Simulation summary

| crystal | space group | theory | cell volume V (8 atoms) [Å³] |
|---|---|---|---|
| Nb3Ir | Pm-3n | GGA-PBEsol | 133.7 |